Simulation summary

With r2SCAN, we obtain for orthorhombic Pd4AuTe (Cmmm) a bulk modulus of 150 GPa.
With r2SCAN, we obtain for orthorhombic SrLa3In2 (Pmm2) a bulk modulus of 38 GPa.
With r2SCAN, we obtain for monoclinic BiMgO2F (P2_1/m) a bulk modulus of 47 GPa.
With r2SCAN, we obtain for tetragonal Ba2SrIn (P4mm) a bulk modulus of 15 GPa.
With r2SCAN, we obtain for rhombohedral MgPd6Al8 (R-3) a bulk modulus of 132 GPa.
Calculations on Cu3BiS4 (P-43m) with MACE-MPA-0 (machine-learned potential) yield a bulk modulus of 59 GPa.
With PBEsol, we obtain for TaMoPt4 (Pmmm) a bulk modulus of 295 GPa.
Calculations on CuAu-type InGaP2 with r2SCAN yield a bulk modulus of 77 GPa.
With r2SCAN, we obtain for trigonal Ca3Ga3Ge3O14 (P321) a bulk modulus of 112 GPa.
With PET-OMAD-S (machine-learned potential), we obtain for rhombohedral Nb3WSe6 (R3) (remark: doubtful: it relaxed to a cell whose proportions differ from the given one's by over 8%) a bulk modulus of 114 GPa.
With PBEsol, we obtain for RbLiTeBr4Cl2 (C2) a bulk modulus of 12 GPa.
With HSE12, we obtain for tetragonal RbNa4CuO2Se (P4/mmm) a bulk modulus of 35 GPa.
Calculations on cubic KHgH3 (Pm-3m) with PET-MAD-S 1.6 (machine-learned potential) yield a bulk modulus of 49 GPa.
With HSE06, we obtain for hexagonal YPtSn (P6_3mc) a bulk modulus of 106 GPa.
With r2SCAN, we obtain for hexagonal ErHg3 (P6_3/mmc) a bulk modulus of 72 GPa.
Calculations on trigonal Fe5Ge (P-3m1) with r2SCAN (remark: doubtful) yield a bulk modulus of 166 GPa.
Calculations on hexagonal HoCuAl (P-62m) with r2SCAN yield a bulk modulus of 92 GPa.
Calculations on CaLaCr2O6 (Pmn21) with r2SCAN yield a bulk modulus of 198 GPa.
Calculations on tetragonal LuAg2 (I4/mmm) with r2SCAN yield a bulk modulus of 92 GPa.
With r2SCAN, we obtain for Al7O2F17 (C2/c) a bulk modulus of 45 GPa.
With PBEsol, we obtain for orthorhombic ZrInSn (Cmcm) a bulk modulus of 94 GPa.
Calculations on SrPdCl6 (R-3m) with r2SCAN+rVV10 yield a bulk modulus of 23 GPa.
With r2SCAN, we obtain for CaMnGe (Pnma) a bulk modulus of 59 GPa.
Calculations on monoclinic KOsOBr4 (C2/m) with r2SCAN+rVV10 yield a bulk modulus of 30 GPa.
Calculations on trigonal CsNaZn2P2 (P-3m1) with r2SCAN yield a bulk modulus of 42 GPa.
With r2SCAN, we obtain for Pt5AgZn6 (Cmmm) a bulk modulus of 179 GPa.
With r2SCAN, we obtain for orthorhombic TiNbB2 (Amm2) a bulk modulus of 244 GPa.
With r2SCAN, we obtain for Rb2ReH9 (P-62m) a bulk modulus of 17 GPa.
With PBEsol, we obtain for RbCsZn2P2 (P-3m1) a bulk modulus of 39 GPa.
With r2SCAN, we obtain for Ba2Mg2Zn3 (C2/m) a bulk modulus of 27 GPa.
Calculations on hexagonal Sr5In2Al3Sn (P-6m2) with r2SCAN yield a bulk modulus of 38 GPa.
Calculations on tetragonal Ti2Co2Ir2ZnAl (P-4m2) with r2SCAN yield a bulk modulus of 203 GPa.